First-principles data

Within RPBE, the (001) surface of Nb<sub>3</sub>Ga<sub>2</sub>B<sub>4</sub> (space group #71) (slab: large) is found to have an adsorption energy of H by RPBE of -0.23 eV.

The (101) surface of Ir<sub>3</sub>Si (space group #140) was studied in RPBE, where its adsorption energy of H by RPBE equals -0.45 eV, its adsorption energy of OH by RPBE equals 0.08 eV and its adsorption energy of H less that of OH by RPBE equals -0.54 eV.